Calculations on AgCuInGaTe4 (I-4) with Boltzmann equation in r2SCAN+rVV10 yield a ratio of coherence conductivity κ_c to total lattice thermal conductivity κ_L at 300 K (BTE with the r2SCAN functional) of 2.34 %, a ratio of largest to smallest principal lattice thermal conductivity at 300 K from the phonon Boltzmann equation at the r²SCAN level of 1.09, a κ_lat along the lowest-conductivity axis (T = 300 K, BTE, r²SCAN) of 3.35 W/m-K, a ⟨Γ/ω⟩ (phonon BTE, r2SCAN, 300 K) of 1.98 % and a direction-averaged lattice contribution to the thermal conductivity at 300 K from Boltzmann transport theory at the r2SCAN level of 3.56 W/m-K.
With Boltzmann equation in r2SCAN, we obtain for Mg3WN4 (Pmn21) a ratio of coherence conductivity κ_c to total lattice thermal conductivity κ_L at 300 K (BTE with the r2SCAN functional) of 0.62 %, a ratio of largest to smallest principal lattice thermal conductivity at 300 K from the phonon Boltzmann equation at the r²SCAN level of 1.29, a κ_lat along the lowest-conductivity axis (T = 300 K, BTE, r²SCAN) of 31.36 W/m-K, a ⟨Γ/ω⟩ (phonon BTE, r2SCAN, 300 K) of 0.65 % and an average κ_L (r2SCAN, 300 K) of 36.8 W/m-K.